HSE06 run on Rb2MgCrF6 (space group P4/mmm) finished: cell volume V = 290.2 Å³, number of formula units Z = 2
r2SCAN+rVV10 run on HfNiSi4 (space group C2/m) finished: cell volume V = 183.4 Å³, number of atoms in the cell = 12, volume per atom = 15.28 Å³
r2SCAN run on TiWBe₄B₄ (space group Cmmm) finished: cell volume V (20 atoms) = 164.0 Å³
PET-MAD-S 1.6 (machine-learned potential) run on Cs₂RbWF₆ (space group Fm-3m) finished: cell volume V (Z = 4) = 820.3 Å³, volume per atom = 20.51 Å³
EAM (force field) run on Ta₅Pd₂ (space group I4/mmm) finished: cell volume V = 245.3 Å³, number of atoms in the cell = 14
r2SCAN run on Nb₂NiAs (space group P2₁/m) finished: cell volume V (Z = 2) = 123.0 Å³
PET-OMat-S (machine-learned potential) run on PbGe₂ (space group P-6m2) finished: cell volume V = 362.1 Å³, number of atoms in the cell = 12, volume per atom = 30.17 Å³
PET-OMat-S (machine-learned potential) run on Pt2Bi3 (space group P63/mmc) finished: cell volume V (Z = 2) = 255.4 Å³, volume per atom = 25.54 Å³
r2SCAN run on HfZrSn2S8 (space group I-4m2) finished: cell volume V = 569.0 Å³, number of formula units Z = 2
r2SCAN run on Nd6Si4S17 (space group P-1) finished: cell volume V (54 atoms) = 1265 Å³, volume per atom = 23.42 Å³
mBEEF run on InGa₃P₂Sb₂ (space group P-4m2) finished: cell volume V = 207.2 Å³, number of atoms in the cell = 8
PET-MAD-S 1.6 (machine-learned potential) run on TaH (space group Cccm) finished: cell volume V = 81.42 Å³, number of atoms in the cell = 8
r2SCAN run on Sc₂In₂Al₃Sb₇ (space group Cm) finished: cell volume V = 718.9 Å³, number of atoms in the cell = 28
r2SCAN+rVV10 run on C₂₆H₃₉Cl₂N₂O₄Y (space group C2) finished: cell volume V = 1320 Å³, number of formula units Z = 2, volume per atom = 8.920 Å³
rev-vdW-DF2 run on Ni₂S₂ClI (space group Pmm2) finished: cell volume V = 122.3 Å³, number of formula units Z = 1
PET-OMAD-S (machine-learned potential) run on Sc2In2GaN5 (space group R3m) finished: cell volume V (hexagonal axes) = 341.1 Å³, number of formula units Z = 3
r2SCAN run on ScPuSe₂ (space group R-3m) finished: cell volume V (hexagonal axes) = 274.3 Å³, number of formula units Z = 3
r2SCAN run on Y2GeSi (space group P21/m) finished: cell volume V = 177.8 Å³, number of formula units Z = 2
rev-vdW-DF2 run on Hf4SnS4Se6 (space group P3m1) finished: cell volume V = 360.4 Å³, number of atoms in the cell = 15, volume per atom = 24.03 Å³
r2SCAN run on Fe₃Al₃Ge₂ (space group P-1) finished: cell volume V = 217.3 Å³, number of atoms in the cell = 16, volume per atom = 13.58 Å³
PBEsol run on CaSn₂Sb (space group P4/mmm) finished: cell volume V (4 atoms) = 104.5 Å³, volume per atom = 26.13 Å³
EAM (force field) run on Co₅Cu (space group P-6m2) finished: cell volume V = 67.42 Å³, number of formula units Z = 1
r2SCAN run on Ir₅SiSb₂ (space group I4/mcm) finished: cell volume V = 521.9 Å³, number of atoms in the cell = 32, volume per atom = 16.31 Å³
r2SCAN run on FeCo5Te6 (space group R-3) finished: cell volume V (hexagonal axes) = 619.5 Å³, number of atoms in the cell = 36, volume per atom = 17.21 Å³